With r²SCAN+rVV10, with independent particles, we obtain for Ga1 Sb1 (gap: own, wavelength: 365, period: 100, width: 30, height: 150) a film's refractive index n at 365 nm of 4.13 and a film's extinction coefficient k at 365 nm of 2.18. With r²SCAN with the gap of HSE06, with independent particles, we obtain for Al2 Ca5 Sb6 (Pbam) (gap: HSE06, wavelength: 365, period: 100, width: 30, height: 100) a film's refractive index n at 365 nm of 3.95 and a film's extinction coefficient k at 365 nm of 2.36. With PBEsol, with independent particles, we obtain for Hf4Ru7As6 (Im-3m) (gap: HSE06, wavelength: 365, period: 100, width: 30, height: 150) a film's refractive index n at 365 nm of 3.47 and a film's extinction coefficient k at 365 nm of 3.26.